| compound | symmetry | functional | cell volume V [Å³] | number of atoms in the cell |
|---|---|---|---|---|
| CoIrTi | P6₃/mmc, no. 194 | DFT (PBEsol) | 76.90 | 6 |